Simulation summary

Q: What does PBEsol+DMFT at 600 K with a fixed double counting, paramagnetic give for CoPd6Te (Fm-3m) (double counting: fixed, bands: pbesol, kelvin: 600)?
A: The paramagnetic DMFT band gap is 0.0 eV, the largest long-lived local moment along one axis in paramagnetic DMFT is 2.00 μB and the largest equal-time local moment along one axis in DMFT is 2.04 μB.

Q: What does DFT-r2SCAN give for BaCaCuGe$_3$ (Fmmm)?
A: The partial DOS of Ba 5d states at E$_F$ per eV and Ba atom is 0.32, the partial DOS of Ca 3d states at E$_F$ per eV and Ca atom is 0.15, the partial DOS of Cu 3d states at E$_F$ per eV and Cu atom is 0.033, the partial DOS of Ge 4s states at E$_F$ per eV and Ge atom is 0.007 and the partial DOS of Ge 4p states at E$_F$ per eV and Ge atom is 0.17.

Task: estimate the DFT-r2SCAN result for AgSc$_2$Si$_2$ (P4/mbm).
Answer: E$_{form}$ -0.66 eV atom⁻¹

Task: estimate the DFT-r2SCAN result for Ga$_6$InMg$_5$ (Immm).
Answer: 5s orbital population per In atom (occupied states) 1.2, E$_F$-referenced center of mass of the occupied In 5s partial DOS -5.30 eV, 5p orbital population per In atom (occupied states) 2.1, E$_F$-referenced center of mass of the occupied In 5p partial DOS -4.33 eV, 4s orbital population per Ga atom (occupied states) 1.4 and E$_F$-referenced center of mass of the occupied Ga 4s partial DOS -5.87 eV

Measurements on Mg on GaSb find a Schottky barrier for electrons of 0.3 eV (300 K, n-type, highest reported value).
Task: estimate the r2SCAN+rVV10 with HSE06 band edges result for a hexagonal Mg(10$\bar{1}$0)/cubic GaSb(110) Schottky contact (remark: this method failed a lab check: a barrier's change between two metals on one substrate).
Answer: electron injection barrier 0.459 eV and hole injection barrier 0.155 eV

Q: What does r2SCAN+rVV10 give for C$_6$H$_{16}$N$_2$S$_4$W (P$\bar{1}$)?
A: The average Bader volume of N is 12.2 Å3, the average Bader volume of H is 5.2 Å3, the average Bader volume of W is 15.3 Å3, the average Bader volume of C is 7.8 Å3 and the average Bader volume of S is 34.4 Å3.

Q: What does r2SCAN + spin-orbit coupling give for electrons in Hg2P3Cl (C2/c)?
A: The maximum power factor per unit relaxation time (PF/τ) for Seebeck magnitudes ≥ 100 μV/K at 300 K is 4.6 ×10¹⁰ W/(m K² s) and the maximum power factor per unit relaxation time (PF/τ) for Seebeck magnitudes ≥ 100 μV/K at 600 K is 12 ×10¹⁰ W/(m K² s).

Q: What does r2SCAN+U+rVV10 give for C4H6Mn2O6 (P21/c)?
A: The electron density-of-states effective mass is 2.7 m₀, the 300 K effective density of conduction-band states N$_C$ is 1.1e+20 per cm³, the energy offset of the next same-spin conduction band is 0.13 eV, the hole effective mass m$_p$* is 7.2 m₀, the effective hole mass for density of states calculations is 7.1 m₀ and the N$_V$ (300 K) is 4.8e+20 per cm³.